DFT results

| Crystal | Symmetry | Method | Result |
|---|---|---|---|
| CeNi₂P₂ (cerium nickel phosphide) | I4/mmm, no. 139 | TM | unit cell volume (10 atoms) 141.0 Å³; volume per atom 14.10 Å³ |
| BaThF₆ (barium thorium fluoride) | Fm-3m, no. 225 | DFT-PBEsol | unit cell volume 884.3 Å³; number of atoms in the cell 32 |
| Tm-Pd-Ga compound TmPdGa₂ | Cmcm, no. 63 | DFT-PBE | unit cell volume (16 atoms) 292.8 Å³ |
| Ta-Nb-Zn-Ni compound TaNbZnNi | P4mm, no. 99 | DFT (LDA) | unit cell volume 56.78 Å³; number of atoms in the cell 4 |
| Ga₅As₄Sb | I-4m2, no. 119 | GFN1-xTB (tight binding) | unit cell volume 501.2 Å³; number of formula units Z 2; volume per atom 25.06 Å³ |
| Ti3Ni2Al | P4/mmm | DFT-PBEsol | unit cell volume 84.18 Å³; number of atoms in the cell 6 |
| TaNbV2O10 | Pm | PET-OMAD-S (machine-learned potential) | unit cell volume 180.3 Å³; number of formula units Z 1 |
| PdTeO₄ | P2/m, no. 10 | r2SCAN+rVV10 | unit cell volume (6 atoms) 78.06 Å³; volume per atom 13.01 Å³ |
| La3BiSe6 | Cmc21 | r2SCAN+rVV10 | unit cell volume 1222 Å³; number of atoms in the cell 40 |
| FrAs4O6Br | P6/mmm | r2SCAN+rVV10 | unit cell volume 233.4 Å³; number of formula units Z 1; volume per atom 19.45 Å³ |
| Zr-Ru-Co-Al compound ZrRuCoAl | F-43m, no. 216 | DFT (LDA) | unit cell volume 222.9 Å³; number of formula units Z 4; volume per atom 13.93 Å³ |
| In₂RuO₆ (indium ruthenium oxide) | R-3m, no. 166 | DFT-r2SCAN | unit cell volume (hexagonal axes) 322.4 Å³; number of formula units Z 3 |
| Zn4S5F3 | Imm2 | DFT-PBE | unit cell volume (Z = 2) 465.5 Å³ |
| Ra₂HfSe₄ (radium hafnium selenide) | I4/mmm, no. 139 | r2SCAN+rVV10 | unit cell volume 447.3 Å³; number of atoms in the cell 14 |
| CdSe | Fm-3m | DFT-PBEsol | unit cell volume (Z = 4) 179.0 Å³ |
| AlIn₅N₃P₃ | P3m1, no. 156 | r2SCAN+SOC | unit cell volume 232.9 Å³; number of formula units Z 1; volume per atom 19.40 Å³ |
| Be2SeS | I-42d | r2SCAN+rVV10 | unit cell volume 250.2 Å³; number of formula units Z 4 |
| YbSiBr6 | P-3 | r2SCAN+rVV10 | unit cell volume 1720 Å³; number of atoms in the cell 48 |
| Ge₂BiSbTe₅ | Cm, no. 8 | DFT-PBEsol | unit cell volume 548.5 Å³; number of atoms in the cell 18; volume per atom 30.47 Å³ |
| Zr₂Mn₂Y₂CaNaO₁₂ | Cc, no. 9 | DFT-r2SCAN | unit cell volume (80 atoms) 940.0 Å³; volume per atom 11.75 Å³ |
| YNiCuSi₂ (yttrium nickel copper silicide) | I-4m2, no. 119 | DFT-HSE06 | unit cell volume 151.9 Å³; number of atoms in the cell 10 |
| Hf₂InN (hafnium indium nitride) | R3m, no. 160 | DFT-r2SCAN | unit cell volume (hexagonal axes) 200.1 Å³; number of formula units Z 3 |
| Na₃BiS₄ (sodium bismuth sulfide) | I-43m, no. 217 | PET-MAD-S 1.6+D3(BJ) (machine-learned potential) | unit cell volume 361.6 Å³; number of atoms in the cell 16 |
| CsSnSb (cesium tin antimonide) | P3m1, no. 156 | DFT-r2SCAN | unit cell volume (Z = 1) 125.4 Å³; volume per atom 41.81 Å³ |
| Zn₄Mg₂Se₅Te | Cm, no. 8 | DFT-HSE06 | unit cell volume 603.2 Å³; number of atoms in the cell 24; volume per atom 25.13 Å³ |
| HgZn4S4Se | Imm2 | DFT-PBEsol | unit cell volume (20 atoms) 420.0 Å³ |
| Ag₃SeF₂ | Immm, no. 71 | DFT-r2SCAN | unit cell volume 201.1 Å³; number of formula units Z 2 |
| calcium titanate-type magnesium aluminate | - | r2SCAN+D4 | unit cell volume 236.7 Å³; number of atoms in the cell 28 |
| Tl₂SrF₄ (thallium strontium fluoride) | P-3m1, no. 164 | DFT-r2SCAN | unit cell volume (Z = 1) 146.2 Å³ |
| Pb₃ZrO₅ (lead zirconium oxide) | P2₁/c, no. 14 | r2SCAN+rVV10 | unit cell volume (72 atoms) 1233 Å³ |
| Ca-La-Ir-Au compound CaLaIrAu | Amm2, no. 38 | PET-OMat-S (machine-learned potential) | unit cell volume (8 atoms) 199.3 Å³; volume per atom 24.91 Å³ |
| Si₂CO₆ | C2, no. 5 | PBE+rVV10L | unit cell volume (Z = 2) 188.5 Å³ |